At the r²SCAN level, monoclinic Al₃Cu₂Y₂ in C2/m, no. 12 shows a unit-cell volume of 260.4 Å³ and a number of atoms in the cell of 14. According to r²SCAN, Tl2Ca3O6 in Pbam has a unit-cell volume (44 atoms) of 621.3 Å³. According to r²SCAN, tetragonal RhCo₄Fe₃ in P4/mbm, no. 127 has a unit-cell volume of 378.9 Å³, a number of atoms in the cell of 32 and a volume per atom of 11.84 Å³. At the r²SCAN+rVV10 level, tetragonal YLuO₂I₂ in P4mm, no. 99 shows a unit-cell volume of 138.3 Å³ and a number of formula units Z of 1. According to MACE-MPA-0 (machine-learned potential), orthorhombic Ga₂Ag₂SeTe₃ in Fmm2, no. 42 has a unit-cell volume of 838.8 Å³ and a number of formula units Z of 4. At the SevenNet-0 (machine-learned potential) level, rhombohedral CrBaF₆ in R-3, no. 148 shows a unit-cell volume (hexagonal axes) of 477.7 Å³ and a number of atoms in the cell of 24. At the GGA-PBEsol level, tetragonal Zn₄Ag in I4/m, no. 87 shows a unit-cell volume of 144.2 Å³, a number of atoms in the cell of 10 and a volume per atom of 14.42 Å³. According to r²SCAN, ZnHg4Se2Te3 in I-4m2 has a unit-cell volume of 633.6 Å³ and a number of formula units Z of 2. According to r²SCAN, YMn9Si4 in I4/mcm has a unit-cell volume of 783.4 Å³ and a number of formula units Z of 4. According to PET-OMat-S (machine-learned potential), orthorhombic NiMnF₄ in Cmmm, no. 65 has a unit-cell volume of 151.5 Å³ and a number of atoms in the cell of 12. According to GGA-PBEsol, orthorhombic GeHfO₄ in Cmmm, no. 65 has a unit-cell volume of 132.6 Å³ and a number of atoms in the cell of 12. According to GGA-PBE, monoclinic Mn₂NiCl₆ in C2/m, no. 12 has a unit-cell volume of 393.7 Å³ and a number of atoms in the cell of 18. According to MACE-MPA-0 (machine-learned potential), orthorhombic BiTl₂SbO₈ in Immm, no. 71 has a unit-cell volume of 347.5 Å³, a number of formula units Z of 2 and a volume per atom of 14.48 Å³. At the r²SCAN level, La16CoO16Se3S8 in Cm shows a unit-cell volume (Z = 2) of 1798 Å³. At the SevenNet-l3i5 (machine-learned potential) level, trigonal Co₂RhIr in P3m1, no. 156 shows a unit-cell volume of 51.20 Å³ and a number of formula units Z of 1. At the GGA-PBE level, orthorhombic GeTiO₃ in Amm2, no. 38 shows a unit-cell volume (Z = 2) of 126.5 Å³. At the PET-MAD-S 1.6+D3(BJ) (machine-learned potential) level, triclinic Cu₂C₄N₂H₄IBr in P1, no. 1 shows a unit-cell volume of 197.7 Å³, a number of atoms in the cell of 14 and a volume per atom of 14.12 Å³. At the r²SCAN level, cubic TlFr₂Sb in Fm-3m, no. 225 shows a unit-cell volume of 761.1 Å³ and a number of formula units Z of 4. According to r²SCAN, orthorhombic MoNb₅ in Cmmm, no. 65 has a unit-cell volume (Z = 2) of 210.5 Å³ and a volume per atom of 17.54 Å³. According to GGA-PBEsol, trigonal NiNa₂O₂ in P-3m1, no. 164 has a unit-cell volume (5 atoms) of 67.94 Å³. According to r²SCAN+rVV10, orthorhombic (NH₄)₄(CO₃)(HCO₃)₂·H₂O in Fmm2, no. 42 has a unit-cell volume of 1146 Å³ and a number of formula units Z of 4. According to PET-OMAD-S (machine-learned potential), PbTaP2Cl in Ima2 has a unit-cell volume (Z = 4) of 449.7 Å³ and a volume per atom of 22.48 Å³. According to HSE, MgGaAlO4 in Imma has a unit-cell volume (Z = 4) of 276.7 Å³. According to LDA, tetragonal LaLiSb₂O₇ in I-4m2, no. 119 has a unit-cell volume (Z = 2) of 290.5 Å³. At the GGA-PBEsol level, tetragonal SnCdS₂ in I4/mcm, no. 140 shows a unit-cell volume (16 atoms) of 437.6 Å³. At the r²SCAN level, NaTlO2 in R-3m shows a unit-cell volume (hexagonal axes) of 161.2 Å³, a number of formula units Z of 3 and a volume per atom of 13.43 Å³. According to GGA-PBEsol, monoclinic Zn₄Cd₂Mg₂Te₃Se₅ in Pm, no. 6 has a unit-cell volume (16 atoms) of 431.4 Å³. According to r²SCAN, V2N in P42/mnm has a unit-cell volume (Z = 2) of 63.36 Å³ and a volume per atom of 10.56 Å³. At the r²SCAN level, cubic CuLa in Pm-3m, no. 221 shows a unit-cell volume of 48.52 Å³ and a number of formula units Z of 1. According to r²SCAN, C16 Zr2Ni in I4/mcm has a unit-cell volume of 219.7 Å³, a number of formula units Z of 4 and a volume per atom of 18.31 Å³. According to TM, NbRuSi in I4mm has a unit-cell volume of 85.66 Å³ and a number of atoms in the cell of 6. At the r²SCAN+rVV10 level, tetragonal Ba₆Rb₂Sb₅HO in I4/mcm, no. 140 shows a unit-cell volume of 2185 Å³ and a number of formula units Z of 4.